DFT results

[r2SCAN+rVV10] orthorhombic GeSe(100) on tetragonal XeF2(110): interfacial work of separation = 0.274 J m-2, shortest interfacial contact distance = 3.33 Å, dipole-induced potential shift at the interface = -0.000540 eV
[r2SCAN+rVV10] orthorhombic P2O5(100) on orthorhombic GeAsSe(001): interfacial work of separation = 0.12 J m-2, shortest interfacial contact distance = 2.97 Å, dipole-induced potential shift at the interface = 0.00 eV
[r2SCAN+rVV10] P63mc CdSe(11-20) on I-42m Cu2ZnGeSe4(101): interfacial work of separation = 0.52 J m-2, shortest interfacial contact distance = 2.39 Å, dipole-induced potential shift at the interface = -0.52 eV
[r2SCAN+rVV10] hexagonal WN(10-10) on tetragonal InGaSb2(001) [zincblende (100)] (remark: this method failed a lab check: work of separation): interfacial work of separation = 0.53 J m-2